According to DD-RSH-CAM, β-NaFeO2-type MgSiN$_2$ has a computed difference between the lowest direct and fundamental band gaps (E$_{dir}$ − E$_g$) in DD-RSH-CAM of 0.47 eV.
According to DD-RSH-CAM with spin-orbit coupling, orthorhombic Cd$_3$ZnO$_4$ in Pmn2$_1$ has a computed difference between the lowest direct and fundamental band gaps (E$_{dir}$ − E$_g$) in DD-RSH-CAM of 0.00 eV.
At the DD-RSH-CAM with spin-orbit coupling level, tetragonal Ba$_2$SeO$_5$ in I4mm shows a computed difference between the lowest direct and fundamental band gaps (E$_{dir}$ − E$_g$) in DD-RSH-CAM of 0.00 eV.
At the DD-RSH-CAM with spin-orbit coupling level, HgCdSi2As4 in I-4 shows a computed difference between the lowest direct and fundamental band gaps (E$_{dir}$ − E$_g$) in DD-RSH-CAM of 0.00 eV.
According to DD-RSH-CAM with spin-orbit coupling, orthorhombic Ga$_2$AlN$_3$ in Imm2 has a computed difference between the lowest direct and fundamental band gaps (E$_{dir}$ − E$_g$) in DD-RSH-CAM of 0.00 eV.
According to DD-RSH-CAM with spin-orbit coupling, cubic BaSnO3 in Pm-3m has a computed difference between the lowest direct and fundamental band gaps (E$_{dir}$ − E$_g$) in DD-RSH-CAM of 0.33 eV.
According to DD-RSH-CAM with spin-orbit coupling, rhombohedral ScRhO$_3$ in R3c has a computed difference between the lowest direct and fundamental band gaps (E$_{dir}$ − E$_g$) in DD-RSH-CAM of 0.03 eV.
According to DD-RSH-CAM with spin-orbit coupling, InS in Pbca has a computed difference between the lowest direct and fundamental band gaps (E$_{dir}$ − E$_g$) in DD-RSH-CAM of 0.14 eV.
According to DD-RSH-CAM with spin-orbit coupling, monoclinic Ge$_3$F$_8$ in P2$_1$/c has a computed difference between the lowest direct and fundamental band gaps (E$_{dir}$ − E$_g$) in DD-RSH-CAM of 0.07 eV.
At the DD-RSH-CAM level, cubic MgNiF$_6$ in Fm-3m shows a computed difference between the lowest direct and fundamental band gaps (E$_{dir}$ − E$_g$) in DD-RSH-CAM of 0.00 eV.